Calculated properties

compound & space group & system & functional & remark & result \\
\hline
Li2BaCaBi2 & P-3m1 & - & PET-OMat-S (machine-learned potential) & - & lowest optical phonon at the zone centre (negative if imaginary) 58.32 cm⁻¹; mean lattice thermal conductivity at 300 K 2.175 W/(m K); lattice thermal conductivity across the c axis at 300 K 2.383 W/(m K); lattice thermal conductivity along the c axis at 300 K 1.760 W/(m K); mean lattice thermal conductivity at 300 K with a single isotope of each element 2.184 W/(m K) \\
c-In2O3 & - & (C_O + C_O) complex & PBE0 & a level of C_O–C_O may be missing & transition level above valence band (+4/+2) 1.92 eV \\